{"compound": "Y6Ge3Se2S", "space_group": "C2/m", "system": "-0.75% biaxial strain in the (001) plane", "method": "r2SCAN", "lowest ω_opt(Γ) (< 0 if imaginary) [1/cm]": 104.9}